r2SCAN+rVV10 gives Fm-3m ZrN(100) on P63/mmc MnTe(10-10) (remark: this method failed a lab check: work of separation) a work of separation W_sep of 0.868 J m⁻².
r2SCAN+rVV10 predicts that P42/mnm RuO2(100) on Fd-3m ZrW2(110) has a work of separation W_sep of 5.81 J m⁻², a smallest cross-interface atomic separation of 1.93 Å and a ΔΦ (RuO2 relative to ZrW2) of 2.06 eV.